AuP (Imma)
functional: HSE06 + SOC
intrinsic S at T = 900 K (DOS scattering model): -648 μV K⁻¹

orthorhombic dicadmium stannate
functional: HSE06, corrected for spin-orbit coupling
formation enthalpy: -1.34 eV/atom

Cu1.125Ag1.875PS4 (Pmn2_1), random-alloy phase
functional: DFT-HSE06
calculated band-gap energy: 2.31 eV

Cs2MoO2S2 (C2/c)
functional: LAK
remark: doubtful: it includes the strain energy of another functional's geometry
formation enthalpy: -1.84 eV/atom

YbIn2Se4 (Cccm)
functional: r2SCAN + SOC
remark: The undoped crystal's own electrons and holes change the coefficient by 10 μV/K or more up to 10²¹ per cm³ at 300 K, up to 10²¹ at 600 K and up to 10²¹ at 900 K, and the second set's often at heavier doping and lower temperature too. Those values, of which some even have their sign reversed, hang on the overlap, and on giving electrons and holes the same relaxation time. r2SCAN can close a real gap. HSE06 gives these bands a gap of 0.88 eV; The holes are so heavy that they may hop rather than move in bands, which the calculation assumes
intrinsic S_aa(300 K): -99 μV K⁻¹
intrinsic S_aa(600 K): -75 μV K⁻¹
intrinsic S_aa(900 K): -74 μV K⁻¹
intrinsic Seebeck coefficient along the b axis at 300 K: -135 μV K⁻¹
intrinsic Seebeck coefficient along the b axis at 600 K: -110 μV K⁻¹
intrinsic Seebeck coefficient along the b axis at 900 K: -94 μV K⁻¹

Mg14AlSn (P312), neutral V_Mg (next to 1 Al, 10 Mg and 1 Sn), relative to the pure elements, supercell of 48 atoms
functional: DFT-r2SCAN
E_form: 0.71 eV

Ba2OTe (P4/nmm), K_Ba, Wyck. 2a, frac. coords. 0.75 0.25 0
functional: r2SCAN+rVV10 with HSE06 band edges
remark: further charges may be stable
unpaired-spin count for q = 0: 1
unpaired-spin count for q = -1: 0.00

Cd4HgS3Te2 (R3m), shear strain of +6.75% between the [11-20] and [1-100] directions
functional: PBEsol+D3(BJ)
elastic strain energy: 6.106 meV per atom
τ: 1.077 GPa

LaMgCuSn2 (I-4m2)
functional: DFT-r2SCAN
La-site V_zz: 4.58 ×10²¹ V/m²
η_Q(La): 0.00
magnitude of C_Q(La): 22.8 MHz
highest NQR transition frequency for La: 4.89 MHz
Mg-site V_zz: -0.71 ×10²¹ V/m²
η_Q(Mg): 0.00

Sc4Co2Ag (R-3m)
functional: DFT-r2SCAN
elastic constant C11: 116 GPa
elastic constant C12: 59.9 GPa
elastic constant C13: 56.6 GPa
elastic constant C33: 112 GPa
elastic constant C44: 46.6 GPa
elastic constant C14: 15.0 GPa

VMoCoPt (Pmmm)
functional: DFT-r2SCAN
d ln M/d ln V: 3.22
bulk modulus B: 237 GPa

TaN-terminated TaN (11−21) (ε-TaN type) covered by Ag (111)
functional: r2SCAN+rVV10
W_sep: 1.99 J m⁻²
W_ad (capped at 2γ_metal): 1.99 J m⁻²
wetting angle θ: 53 degrees
interfacial spacing d: 2.38 angstrom

TlInS (Cmcm), under biaxial strain of -2.4% in the (001) plane
functional: PET-OMAD-S (machine-learned potential)
softest optical mode frequency at q = 0 (negative if unstable): 16.29 cm⁻¹

Hf3Se2Te4 (P-3m1)
functional: HSE06+D3(BJ)
softest optical mode frequency at q = 0 (negative if unstable): 24.25 cm⁻¹

RuMo2Se4 (P-1), Sb_Se, 2i site, fractional coordinates 0.12, 0.28, 0.88, growth regime where this defect forms most readily
functional: r2SCAN with HSE06 band edges
formation energy ΔE_f with the Fermi level at the center of the bandgap: 0.91 eV

CaLa5In4 (P4/mmm)
functional: DFT-r2SCAN
Bader partial charge averaged over La sites: 0.90 e
Bader partial charge averaged over In sites: -1.28 e

Sr3Zn2Al3 (Cmcm)
functional: DFT-r2SCAN
formation enthalpy: -0.26 eV/atom

Sc3InSe3S3 (R3), superlattice with 1/1 periodicity
functional: DFT-PBEsol
CBM effective mass: 0.74 m0

NaNiSO4F (C2/c), Li_Na, 1 in every 4 substituted
functional: WC
remark: not the ground state; doubtful: it includes the strain energy of another functional's geometry
energy of substitution: 0.02 eV

RaSrSmCu3O6 (P4mm)
functional: DFT-HSE06
remark: 4f moments left out
maximum absolute site-projected moment within Cu spheres: 0.68 μB

ScBiS3 (R3c), under biaxial strain of -1% in the (0001) plane
functional: vdW-DF2
CBM effective mass: 0.76 m0

zinc-blende ZnSe (F-43m), Li on Zn's site next to N on Se's site
functional: DFT-HSE06
(-1/-2) double acceptor level above the valence band: 1.00 eV
(-1/-2) double acceptor level below the conduction band: 1.42 eV

Y2CuSn3 (Fmmm)
functional: DFT-r2SCAN
bulk resistivity times mean free path along the axis where the product is largest: 32.9 ×10⁻¹⁶ Ω m²

Hf6AlN (R-3)
functional: DFT-r2SCAN
average interband ε₂ between 800 and 2500 nm: 35

LaPd2GaSi (P4/nmm)
functional: DFT-r2SCAN
imaginary dielectric function ε_2 (interband only) at 3 eV: 6.2
imaginary dielectric function ε_2 (interband only) at 5 eV: 7.4

MnTi4S8 (C2/m)
functional: DFT-r2SCAN
magnetization M: 0.07 μ_B/atom

Fm-3m BaF2(110) on C2/m BaBiO3(111)
functional: r2SCAN+rVV10 with HSE06 band edges
valence band discontinuity ΔE_v (positive if higher in BaF2): -4.91 eV
conduction band discontinuity ΔE_c (positive if higher in BaF2): 3.33 eV

LiBaHgF6 (P312)
functional: DFT-r2SCAN
calculated energy gap E_g in the insulating spin channel: 4.66 eV

GeSbO3(AsO4) (P-1)
functional: G0W0@r2SCAN
calculated E_g^G₀W₀: 5.40 eV

LaRh3 (R-3m)
functional: DFT-r2SCAN
Δa/a (%) per 1% ΔV/V: 0.33
percent change in lattice parameter c per 1% change in volume: 0.35

BaCu2Te2 (Fddd)
functional: r2SCAN+rVV10
calculated smallest valence-to-conduction band separation at the same k-point: 0.95 eV
calculated E_g (with SOC): 0.84 eV

Gd2(CN2)3 (R-3c)
functional: DFT-r2SCAN
closest C–N contact distance: 1.22 angstrom
closest Gd–N contact distance: 2.37 angstrom